Compound & Space group & Functional & Remark & Result \\
\hline
InAl5As3Sb3 & P3m1 & r2SCAN & - & conventional cell volume (12 atoms) 324.9 Å³ \\
BaCaBiBr & R-3m & r2SCAN+rVV10 & - & conventional cell volume (hexagonal axes, Z = 6) 937.9 Å³ \\
Ag2SrO2 & C2/c & OFR2 & doubtful & conventional cell volume (Z = 4) 328.4 Å³ \\
Ag2Cd7S8 & P-4m2 & r2SCAN+rVV10 & - & conventional cell volume 409.4 Å³; number of formula units Z 1; volume per atom 24.08 Å³ \\
CaMgS2 & No. 63 & PET-OMat-S (machine-learned potential) & - & conventional cell volume 361.8 Å³; number of atoms in the cell 16; volume per atom 22.61 Å³ \\
Ge2O8TiZr & No. 3 & rigid-ion Morse (force field) & - & conventional cell volume 138.4 Å³; number of formula units Z 1 \\
Li3O4Sb & No. 31 & PBE & - & conventional cell volume 189.0 Å³; number of formula units Z 2 \\
CaFIrO3 & No. 194 & r2SCAN & - & conventional cell volume 185.0 Å³; number of atoms in the cell 12 \\